Calculated properties

| Formula | Method | Remark | Result |
|---|---|---|---|
| amorphous Zn23.2In9.6Ga7Sn3.9O56.1 | r2SCAN+rVV10 | a learned potential made the glass | mean Born charge of Ga 2.91 e; mean Born charge of In 3.24 e; mean Born charge of O -2.07 e; mean Born charge of Sn 3.86 e; mean Born charge of Zn 2.12 e |
| amorphous Al55La29Nb16 oxide | r2SCAN+rVV10 | a learned potential made the glass | mean Born charge of Al 2.80 e; mean Born charge of La 4.11 e; mean Born charge of Nb 5.17 e; mean Born charge of O -2.14 e |